Ba4 O10 Pt1 Ti2 [Cmce]; DFT-r2SCAN; Fröhlich α (electrons) 5.05; electron polaron binding energy 270 meV; average LO phonon energy 50 meV
Lu15 O24 Sc1 [C2]; DFT-r2SCAN; Fröhlich α (electrons) 1.69; electron polaron binding energy 122 meV; conduction-band polaron mass 0.63 m_e; Frohlich coupling strength for holes 4.30; polaron binding energy for holes 323 meV; polaron-renormalized hole effective mass 9.7 m_e
zircon (ZrSiO4); DFT-r2SCAN; Fröhlich α (electrons) 4.79; electron polaron binding energy 421 meV; conduction-band polaron mass 17 m_e; Frohlich coupling strength for holes 3.93; polaron binding energy for holes 342 meV; average LO phonon energy 82 meV
F2 O1 Pd2 [I41/amd]; DFT-r2SCAN; Fröhlich α (electrons) 1.68; electron polaron binding energy 72 meV; Frohlich coupling strength for holes 1.87; polaron binding energy for holes 80 meV; average LO phonon energy 42 meV
Be1 Li1 N1 [P21/c]; DFT-r2SCAN; Fröhlich α (electrons) 1.23; electron polaron binding energy 118 meV; conduction-band polaron mass 0.73 m_e; Frohlich coupling strength for holes 2.58; polaron binding energy for holes 252 meV; polaron-renormalized hole effective mass 4.3 m_e
B1 O3 P1 Sr3 [P63/mmc]; DFT-r2SCAN; Fröhlich α (electrons) 1.49; electron polaron binding energy 64 meV; conduction-band polaron mass 0.42 m_e; Frohlich coupling strength for holes 4.05; polaron binding energy for holes 184 meV; average LO phonon energy 43 meV
Ge1 O6 Se2 [P21/c]; DFT-r2SCAN; Fröhlich α (electrons) 2.40; electron polaron binding energy 173 meV; conduction-band polaron mass 1.6 m_e; Frohlich coupling strength for holes 5.17; polaron binding energy for holes 393 meV; average LO phonon energy 70 meV
potassium metatitanate (K2TiO3) [Cmcm]; DFT-r2SCAN; Fröhlich α (electrons) 6.10; Frohlich coupling strength for holes 6.56; average LO phonon energy 47 meV
Ga3AlO6 [P-1]; DFT-r2SCAN; Fröhlich α (electrons) 1.37; electron polaron binding energy 109 meV; conduction-band polaron mass 0.39 m_e; average LO phonon energy 78 meV
Ba1 O1 Sb2 Sr3 [I4mm]; r2SCAN+rVV10 and r2SCAN; Fröhlich α (electrons) 0.960; electron polaron binding energy 23 meV; conduction-band polaron mass 0.28 m_e; Frohlich coupling strength for holes 1.29; polaron binding energy for holes 32 meV
F5 In1 Sr1 [C2/c]; DFT-r2SCAN; Fröhlich α (electrons) 5.12; electron polaron binding energy 214 meV; conduction-band polaron mass 2.6 m_e; average LO phonon energy 39 meV
KF [Fm-3m]; DFT-r2SCAN; Fröhlich α (electrons) 4.53; electron polaron binding energy 195 meV; conduction-band polaron mass 1.7 m_e; average LO phonon energy 40 meV